{"compound": "Cd2SnGeP3As", "space_group": "Pm", "method": "MACE-MPA-0 (machine-learned potential)", "transverse speed of sound in a polycrystal [km/s]": 1.757, "elastic Debye temperature [K]": 199.5}
{"compound": "B₆PAs₃Sb₂", "space_group": "#156", "method": "DFT (PBEsol)", "transverse speed of sound in a polycrystal [km/s]": 4.612, "elastic Debye temperature [K]": 617.9}
{"compound": "Sc₆InN₇", "space_group": "#71", "method": "DFT (PBEsol)", "transverse speed of sound in a polycrystal [km/s]": 5.434, "elastic Debye temperature [K]": 795.7}
{"compound": "PbI₂", "space_group": "#62", "experiment": "PbI2 (CdI2 type, P-3m1): transverse speed of sound = 1.03 km/s (298 K, Hill average of single-crystal elastic constants, Brillouin scattering), Debye temperature = 99.4 K (298 K, from elastic constants, Hill average from single-crystal constants, Brillouin scattering)", "method": "DFT (PBEsol)", "transverse speed of sound in a polycrystal [km/s]": 0.712, "elastic Debye temperature [K]": 67.89}
{"compound": "ordered YTiSi₀.₂₅Ge₀.₇₅", "space_group": "#107", "method": "MACE-MPA-0 (machine-learned potential)", "transverse speed of sound in a polycrystal [km/s]": 3.200, "elastic Debye temperature [K]": 384.2}
{"compound": "ordered Zn₁.₅Cd₀.₅GaPN₄", "space_group": "#1", "method": "DFT (PBEsol)", "transverse speed of sound in a polycrystal [km/s]": 3.969, "elastic Debye temperature [K]": 592.8}
{"compound": "Fe₂PtAlC", "space_group": "#123", "method": "DFT-LDA", "remark": "doubtful", "transverse speed of sound in a polycrystal [km/s]": 2.897, "elastic Debye temperature [K]": 434.5}
{"compound": "Sn₃Ge₃S₃TeSe₂", "space_group": "#8", "method": "PET-MAD-S 1.6 (machine-learned potential)", "transverse speed of sound in a polycrystal [km/s]": 1.898, "elastic Debye temperature [K]": 211.3}
{"compound": "IrPt₇Ni₂", "space_group": "#8", "method": "SevenNet-l3i5 (machine-learned potential)", "transverse speed of sound in a polycrystal [km/s]": 1.878, "elastic Debye temperature [K]": 255.2}
{"compound": "Al₄N₃P", "space_group": "#25", "method": "DFT (PBEsol)", "transverse speed of sound in a polycrystal [km/s]": 5.130, "elastic Debye temperature [K]": 735.8}
{"compound": "Ga₃PAsSb", "space_group": "#21", "method": "DFT (PBEsol)", "transverse speed of sound in a polycrystal [km/s]": 2.809, "elastic Debye temperature [K]": 323.6}
{"compound": "ordered Cd₀.₈Zn₀.₂Te", "space_group": "#44", "method": "DFT (PBEsol)", "transverse speed of sound in a polycrystal [km/s]": 1.636, "elastic Debye temperature [K]": 170.8}